* TiTaB3 in Cmcm: DFT-r2SCAN real part of the dielectric function at 633 nm 1.6, absorptive part ε2 of the complex permittivity for 633 nm light 21
* WPt2Au in P4/mmm: DFT-r2SCAN real part of the dielectric function at 633 nm -7.8, absorptive part ε2 of the complex permittivity for 633 nm light 27
* CoRuP in F-43m: DFT-r2SCAN real part of the dielectric function at 633 nm -4.0, absorptive part ε2 of the complex permittivity for 633 nm light 16
* Y6As2Te3S in C2/m: r2SCAN+rVV10 real part of the dielectric function at 633 nm 2.1, absorptive part ε2 of the complex permittivity for 633 nm light 6.4